DFT results

[r2SCAN+rVV10] tetragonal SnF₄ [I4/mmm, tetragonal], (001) surface, top layer half a plane of F, then SnF₂: outward displacement of the outermost F atoms relative to the slab centre = -0.02 Å
[r2SCAN+rVV10] SrPdPtBi2 [P21/m], (010) surface, ending in SrPdPtBi2 over SrPdPtBi2: outward displacement of the outermost Sr atoms relative to the slab centre = -0.20 Å, outward displacement of the outermost Pd atoms relative to the slab centre = -0.11 Å, outward displacement of the outermost Pt atoms relative to the slab centre = -0.42 Å
[r2SCAN] orthorhombic Ti₅CaO₁₁ [Pnma, orthorhombic], (110) surface, top layer O, then half a plane of Ti, 3 O, Ti, O, CaO₂, Ti, half a plane of Ti, O, 2 O, Ti and O: outward displacement of the outermost O atoms relative to the slab centre = -0.10 Å
[r2SCAN] tetragonal IrCaSi₃ [I4mm, tetragonal], (100) surface, top layer IrCaSi3, then IrCaSi3: outward displacement of the outermost Si atoms relative to the slab centre = -0.05 Å, outward displacement of the outermost Ir atoms relative to the slab centre = -0.08 Å, outward displacement of the outermost Ca atoms relative to the slab centre = -0.13 Å
[r2SCAN+rVV10] tetragonal AlNaTe₂ [I4/mcm, tetragonal], (100) surface, top layer Te, then NaAl: outward displacement of the outermost Te atoms relative to the slab centre = 0.10 Å
[r2SCAN] cubic AuPt₄Ca [F4̄3m, cubic], (100) surface, top layer half a plane of Au, then 2 Pt: outward displacement of the outermost Au atoms relative to the slab centre = -0.37 Å
[r2SCAN] tetragonal Mn₂SrAs₂ [I4/mmm, tetragonal], (001) surface, top layer half a plane of Sr, then As (remark: The ionisation energy lies outside the usual range, so it may be wrong): outward displacement of the outermost Sr atoms relative to the slab centre = -0.62 Å
[r2SCAN+rVV10] monoclinic La₆P₃SeS₂ [C2/m, monoclinic], (112̄) surface, top layer La₆P₃SeS₂, then La₆P₃SeS₂: outward displacement of the outermost La atoms relative to the slab centre = -0.13 Å, outward displacement of the outermost P atoms relative to the slab centre = 0.01 Å, outward displacement of the outermost S atoms relative to the slab centre = 0.00 Å, outward displacement of the outermost Se atoms relative to the slab centre = 0.17 Å
[r2SCAN] tetragonal GaZr₄Si [I422, tetragonal], (100) surface, top layer 2 Zr, then GaSi: outward displacement of the outermost Zr atoms relative to the slab centre = -0.16 Å